First-principles data

DFT-r2SCAN run on Au on BeTe(001) finished: interface energy per unit area = 0.784 J/m2
DFT-r2SCAN run on Na in contact with 3C-SiC(110) finished: interface energy per unit area = 1.99 J/m2
DFT-r2SCAN run on Hf₂Ni in contact with SiGe(100) finished: interface energy per unit area = -0.65 J/m2
DFT-r2SCAN run on C₄₉-TiSi₂ in contact with Si(100), with O segregation finished: interface energy per unit area = 0.64 J/m2
DFT-r2SCAN run on TiSi in contact with InAs(100) finished: interface energy per unit area = 0.77 J/m2
DFT-r2SCAN run on AuPb2 on 6H-SiC(0001) finished: interface energy per unit area = 1.61 J/m2
DFT-r2SCAN run on ScAg₄ in contact with ZnO(0001) finished: interface energy per unit area = -1.95 J/m2
DFT-r2SCAN run on AuAl₂ in contact with GaP(100) finished: interface energy per unit area = 1.02 J/m2